DFT results

Task: estimate the r2SCAN result for Ti3FeS6(11-20) (space group P-31c, No. 163) (terminated by S (out of 3 S), with 2 S (out of 3 S), FeTi3, 3 S, 3 S and FeTi3 beneath).
Answer: surface energy 0.5 J/m2

Task: estimate the HSE06 result for MoRh2O6(001) (space group P42/mnm, No. 136) (d_slab = 4.5 Å) (remark: doubtful: it includes the strain energy of another functional's geometry).
Answer: surface energy 1.9 J/m2

Task: estimate the r2SCAN+rVV10 result for InTlS2-III(0001).
Answer: surface energy 0.3 J/m2

Q: What does r2SCAN give for Pt2WGe3(110) (space group Pmc21, No. 26) (d_slab = 10.1 Å)?
A: The surface energy is 1.6 J/m2.

Q: What does PET-OMat-S (machine-learned potential) give for Al3NiSc3Si2(10-10) (space group P-62m, No. 189) (d_slab = 11.3 Å)?
A: The surface energy is 1.4 J/m2.

Task: estimate the r2SCAN result for Zr3CN2(10-12) (space group P-3m1, No. 164) (Zr3CN2-terminated, with Zr3CN2 beneath).
Answer: surface energy 1.6 J/m2

Q: What does r2SCAN give for Ir2Hf3Y(111) (space group Fd-3m, No. 227)?
A: The surface energy is 1.4 J/m2.

Q: What does r2SCAN+rVV10 give for the (10-10) surface of Hf2Sn (space group P63/mmc)?
A: The surface energy is 1.9 J/m2.

Q: What does r2SCAN+rVV10 give for NaGe3SbTe5(10-14) (space group R3m, No. 160) (remark: may be polar)?
A: The surface energy is 0.4 J/m2.

Q: What does PET-OMat-S (machine-learned potential) give for HfTiCN(110) (space group P4/mmm, No. 123) (d_slab = 4.4 Å)?
A: The surface energy is 1.5 J/m2.

Task: estimate the r2SCAN result for Nb2AlGdO6(133) (space group C2, No. 5) (remark: may be polar).
Answer: surface energy 1.6 J/m2

Q: What does HSE06 give for TlVF2(11-20) (space group R-3m, No. 166) (d_slab = 9.8 Å) (remark: doubtful: it includes the strain energy of another functional's geometry)?
A: The surface energy is 0.6 J/m2.

Task: estimate the r2SCAN result for GaCoZr(11-21) (space group P-62m, No. 189).
Answer: surface energy 1.9 J/m2

Task: estimate the r2SCAN result for LiOH(001) (space group P4/nmm, No. 129).
Answer: surface energy 0.1 J/m2

Task: estimate the r2SCAN result for Mn2CaGe2H(111) (space group P4/mmm, No. 123).
Answer: surface energy 1.1 J/m2

Task: estimate the r2SCAN result for VScO3(021) (space group Pnma, No. 62).
Answer: surface energy 1.6 J/m2

Task: estimate the r2SCAN result for Th5As4Se(010) (space group Immm, No. 71).
Answer: surface energy 0.8 J/m2

Task: estimate the r2SCAN+rVV10 result for the (100) surface of La3ScO (space group Pm-3m).
Answer: surface energy 1.1 J/m2

Q: What does r2SCAN+rVV10 give for MgPo(10-10) (space group P63/mmc, No. 194)?
A: The surface energy is 0.5 J/m2.

Task: estimate the HSE06 result for the (10-10) surface of MnFeAs (space group P-62m) (10.7 Å film) (remark: doubtful: it includes the strain energy of another functional's geometry).
Answer: surface energy 0.7 J/m2

Task: estimate the r2SCAN+rVV10 result for La3AsSe3(01-12) (space group R3c, No. 161).
Answer: surface energy 0.9 J/m2

Q: What does EAM (force field) give for PdPtFe2(110) (space group P4/mmm, No. 123) (d_slab = 9.5 Å)?
A: The surface energy is 2.2 J/m2.

Task: estimate the r2SCAN result for CuZn3O9P2(11-1) (space group C2/m, No. 12).
Answer: surface energy 0.6 J/m2

Q: What does r2SCAN-L give for Ti6BP2(10-10) (space group P-62m, No. 189) (d_slab = 22.6 Å) (remark: doubtful: it includes the strain energy of another functional's geometry)?
A: The surface energy is 2.2 J/m2.

Q: What does r2SCAN+rVV10 give for the (21-31) surface of Pd3Te8 (space group R-3)?
A: The surface energy is 0.6 J/m2.

Q: What does r2SCAN give for TiCa2O4(001) (space group I4/mmm, No. 139) (O-terminated, with Ca beneath)?
A: The surface energy is 1.0 J/m2.

Task: estimate the r2SCAN result for GaZnMn6Nb6Si4(01-12) (space group P3, No. 143).
Answer: surface energy 2.4 J/m2

Task: estimate the r2SCAN result for CsAlO4Te(010) (space group Cmc21, No. 36).
Answer: surface energy 0.2 J/m2

Task: estimate the r2SCAN result for Ir8Rh8Sc6Ge7(210) (space group Fm-3m, No. 225).
Answer: surface energy 1.9 J/m2

Task: estimate the r2SCAN result for the (10-12) surface of Ba5AuSb3 (space group P63/mcm).
Answer: surface energy 0.5 J/m2

Task: estimate the r2SCAN result for NaMnC3N3(01-12) (space group R-3, No. 148) (terminated by Na (out of NaC), with N, C (out of NaC) and N beneath).
Answer: surface energy 0.3 J/m2

Task: estimate the r2SCAN result for In2Mg13PbAg4Te20(100) (space group I-4, No. 82).
Answer: surface energy 0.5 J/m2